DFT results

When Al4Au3MgLa2 (P-4m2) is calculated with r2SCAN meta-GGA, the energy above hull (E_hull) is 20 meV atom⁻¹, the energy of cohesion is 4.15 eV atom⁻¹, the DOS at the Fermi level is 0.47 per eV per atom, the unrenormalised electronic heat capacity coefficient is 11.0 mJ/(mol K²), the crystal density is 7.81 g/cm^3 and the DFT+SOC formation energy is -0.755 eV atom⁻¹. When Y4RhAl12 (Im-3m) is calculated with r2SCAN meta-GGA, the energy above hull (E_hull) is 21 meV atom⁻¹, the energy of cohesion is 4.41 eV atom⁻¹, the DOS at the Fermi level is 0.27 per eV per atom, the unrenormalised electronic heat capacity coefficient is 10.9 mJ/(mol K²) and the crystal density is 4.08 g/cm^3. We ran r2SCAN meta-GGA on Ba2Pd4ZnGa3 (P-4m2) and found that its energy above hull (E_hull) is 29 meV atom⁻¹, its energy of cohesion is 3.72 eV atom⁻¹, its DOS at the Fermi level is 0.50 per eV per atom, its unrenormalised electronic heat capacity coefficient is 11.9 mJ/(mol K²) and its crystal density is 7.64 g/cm^3. When CoAl3 (P63/mmc) (+2.25% uniaxial strain along [0001], other dimensions held) is calculated with PBEsol+DMFT, the Sommerfeld coefficient γ is 1.996 mJ/(mol K²). We ran PBEsol+DMFT on Al3Co3MoTa (Pmm2) and found that its Sommerfeld coefficient γ is 25.688 mJ/(mol K²). When SnGa3In (P-1) is calculated with r2SCAN meta-GGA, the energy above hull (E_hull) is 104 meV atom⁻¹, the energy of cohesion is 2.73 eV atom⁻¹, the DOS at the Fermi level is 0.41 per eV per atom, the unrenormalised electronic heat capacity coefficient is 4.80 mJ/(mol K²), the crystal density is 6.64 g/cm^3 and the DFT+SOC formation energy is 0.105 eV atom⁻¹. We ran r2SCAN meta-GGA on Ba3AgTe2O9 (P-3m1) and found that its energy above hull (E_hull) is 59 meV atom⁻¹, its energy of cohesion is 4.56 eV atom⁻¹, its DOS at the Fermi level is 0.06 per eV per atom, its unrenormalised electronic heat capacity coefficient is 2.1 mJ/(mol K²), its crystal density is 6.73 g/cm^3 and its DFT+SOC formation energy is -1.945 eV atom⁻¹. When La2Mg17 (R-3m) is calculated with r2SCAN meta-GGA, the energy above hull (E_hull) is 0.0 meV atom⁻¹, the energy of cohesion is 2.04 eV atom⁻¹, the DOS at the Fermi level is 0.41 per eV per atom, the unrenormalised electronic heat capacity coefficient is 18.4 mJ/(mol K²) and the crystal density is 2.44 g/cm^3. When PaLaN2Te (I4mm) is calculated with r2SCAN meta-GGA, the heat capacity Cv at 50 K is 36.0 J/(mol K), the heat capacity Cv at 100 K is 64.0 J/(mol K), the heat capacity Cv at 200 K is 93.0 J/(mol K), the heat capacity Cv at 298 K is 106.5 J/(mol K), the heat capacity Cv at 600 K is 119.5 J/(mol K) and the heat capacity Cv at 1000 K is 122.5 J/(mol K). When Zr2PaCa3P6 (C2/m) is calculated with r2SCAN meta-GGA, the energy above hull (E_hull) is 3 meV atom⁻¹, the energy of cohesion is 5.19 eV atom⁻¹, the DOS at the Fermi level is 0.30 per eV per atom, the unrenormalised electronic heat capacity coefficient is 8.6 mJ/(mol K²), the crystal density is 4.52 g/cm^3 and the DFT+SOC formation energy is -1.498 eV atom⁻¹. We ran r2SCAN meta-GGA on AlPdRhHf (F-43m) and found that its energy above hull (E_hull) is 39 meV atom⁻¹, its energy of cohesion is 5.80 eV atom⁻¹, its DOS at the Fermi level is 0.56 per eV per atom, its unrenormalised electronic heat capacity coefficient is 5.28 mJ/(mol K²), its crystal density is 10.87 g/cm^3 and its DFT+SOC formation energy is -0.927 eV atom⁻¹. When CuIr3Y4 (P4/mmm) is calculated with r2SCAN meta-GGA, the energy above hull (E_hull) is 32 meV atom⁻¹, the energy of cohesion is 5.95 eV atom⁻¹, the DOS at the Fermi level is 0.52 per eV per atom, the unrenormalised electronic heat capacity coefficient is 9.84 mJ/(mol K²), the crystal density is 10.26 g/cm^3 and the DFT+SOC formation energy is -0.709 eV atom⁻¹.